Task: estimate the r²SCAN result for Pt3NdB (space group P4mm).
Answer: states at the Fermi level per eV per atom of its element (Nd 5d) 0.18, states at the Fermi level per eV per atom of its element (Pt 5d) 0.053 and states at the Fermi level per eV per atom of its element (B 2p) 0.088

Task: estimate the r²SCAN result for Sr2IrSi (space group Amm2).
Answer: states at the Fermi level per eV per atom of its element (Sr 4d) 0.31, states at the Fermi level per eV per atom of its element (Ir 5d) 0.41 and states at the Fermi level per eV per atom of its element (Si 3p) 0.43

Q: What does r²SCAN give for chromium tetraboride (space group Immm)?
A: The states at the Fermi level per eV per atom of its element (Cr 3d) is 0.29 and the states at the Fermi level per eV per atom of its element (B 2p) is 0.033.

Q: What does r²SCAN give for In2AuS (space group R-3m)?
A: The states at the Fermi level per eV per atom of its element (Au 5d) is 0.060, the states at the Fermi level per eV per atom of its element (In 5s) is 0.15, the states at the Fermi level per eV per atom of its element (In 5p) is 0.20 and the states at the Fermi level per eV per atom of its element (S 3p) is 0.17.

Q: What does r²SCAN give for PdNi3TiZr2As4 (space group Pm)?
A: The states at the Fermi level per eV per atom of its element (Zr 4d) is 0.23, the states at the Fermi level per eV per atom of its element (Ti 3d) is 0.34, the states at the Fermi level per eV per atom of its element (Ni 3d) is 0.15, the states at the Fermi level per eV per atom of its element (Pd 4d) is 0.079, the states at the Fermi level per eV per atom of its element (As 4s) is 0.004 and the states at the Fermi level per eV per atom of its element (As 4p) is 0.064.

Q: What does r²SCAN give for ZnSc2Sb (space group Amm2)?
A: The states at the Fermi level per eV per atom of its element (Sc 3d) is 1.11, the states at the Fermi level per eV per atom of its element (Zn 3d) is 0.016, the states at the Fermi level per eV per atom of its element (Sb 5s) is 0.005 and the states at the Fermi level per eV per atom of its element (Sb 5p) is 0.060.

Task: estimate the r²SCAN result for Rh4VMg3 (space group P4/mmm).
Answer: states at the Fermi level per eV per atom of its element (V 3d) 1.40 and states at the Fermi level per eV per atom of its element (Rh 4d) 0.48

Q: What does r²SCAN give for CuNiBaGe2 (space group I-4m2)?
A: The states at the Fermi level per eV per atom of its element (Ba 5d) is 0.54, the states at the Fermi level per eV per atom of its element (Ni 3d) is 0.68, the states at the Fermi level per eV per atom of its element (Cu 3d) is 0.17, the states at the Fermi level per eV per atom of its element (Ge 4s) is 0.044 and the states at the Fermi level per eV per atom of its element (Ge 4p) is 0.57.